First-principles data

We ran r²SCAN+rVV10 on C5H16NO5P [P-1] and found that its C24 is 2.1 GPa, its C25 is 0.2 GPa, its C26 is -5.8 GPa, its C34 is 2.5 GPa, its C35 is 0.8 GPa and its C36 is -1.6 GPa. We ran r²SCAN on Y3Pt2Ge3 [Cmcm] and found that its C44 is 61.0 GPa, its C55 is 65.7 GPa and its C66 is 63.0 GPa. When CuAuF5 [P-1] is calculated with r²SCAN, the C44 is 15.1 GPa, the C55 is 13.6 GPa, the C66 is 19.0 GPa, the C14 is 0.2 GPa, the C15 is -3.6 GPa and the C16 is 1.1 GPa. We ran r²SCAN on BaPt3P2 [C2/m] and found that its C11 is 141 GPa, its C12 is 57.6 GPa, its C13 is 99.8 GPa, its C22 is 212 GPa, its C23 is 110 GPa and its C33 is 219 GPa. We ran r²SCAN on Ba3AlN3 [P63/m] and found that its C11 is 45.4 GPa, its C12 is 12.8 GPa, its C13 is 39.2 GPa, its C33 is 89.0 GPa and its C44 is 23.3 GPa. When cadmium phosphinate (Cd(H2PO2)2) [C2/c] is calculated with r²SCAN+rVV10, the C11 is 29.0 GPa, the C12 is 22.3 GPa, the C13 is 16.9 GPa, the C22 is 49.9 GPa, the C23 is 18.3 GPa and the C33 is 40.4 GPa. When C11H15N5S [P-1] is calculated with r²SCAN+rVV10, the C45 is 1.1 GPa, the C46 is -1.1 GPa and the C56 is 0.9 GPa. We ran r²SCAN on Pt8B2P [C2/m] and found that its C44 is 48.8 GPa, its C55 is 108 GPa, its C66 is 95.3 GPa, its C15 is -22.3 GPa, its C25 is 70.4 GPa and its C35 is 0.1 GPa. When C3H6NNaO4 [P21/c] is calculated with r²SCAN+rVV10, the C44 is 8.5 GPa, the C55 is 6.7 GPa, the C66 is 18.9 GPa, the C15 is -1.1 GPa, the C25 is 0.0 GPa and the C35 is -0.1 GPa. When ScAl5 [Cmmm] is calculated with r²SCAN, the C44 is 63.3 GPa, the C55 is 72.7 GPa and the C66 is 63.2 GPa. We ran r²SCAN on MnCu2Zn6 [C2/m] and found that its C11 is 123 GPa, its C12 is 97.7 GPa, its C13 is 98.0 GPa, its C22 is 141 GPa, its C23 is 93.8 GPa and its C33 is 134 GPa. When CuC2NH2Br [P-1] is calculated with r²SCAN+rVV10, the C24 is 0.7 GPa, the C25 is 0.6 GPa, the C26 is -2.3 GPa, the C34 is 12.9 GPa, the C35 is 1.4 GPa and the C36 is -1.9 GPa.